{"formula": "film of YGe3 (010) (Cmcm) on MoS2 (0001) (R3m)", "xc": "r2SCAN+rVV10", "shortest interfacial contact distance [Å]": 2.79, "interfacial dipole shift [eV]": -2.02}
{"formula": "Cu6GeNbS8", "sg": "P63mc, no. 186", "xc": "DFT-r2SCAN", "single-axis rms displacement u_rms (Cu, 0 K) [Å]": 0.051, "single-axis rms displacement u_rms (Ge, 0 K) [Å]": 0.041, "single-axis rms displacement u_rms (Nb, 0 K) [Å]": 0.036, "single-axis rms displacement u_rms (S, 0 K) [Å]": 0.050}